DFT results

Calculations on L12 Ni$_{3}$Pd with PET-OMat-S (machine-learned potential) yield a V/N of 12.0 Å³ per atom.

With DFT-HSE06, we obtain for SrIr$_{2}$Si$_{2}$ [I4/mmm, no. 139] a V/N of 17.6 Å³ per atom.

With DFT-PBEsol, we obtain for SnGe$_{2}$C [R3m, no. 160] a V/N of 19.2 Å³ per atom.

With HISS, we obtain for VTiCN [R3m, no. 160] (under 7.5 GPa) a V/N of 8.8 Å³ per atom.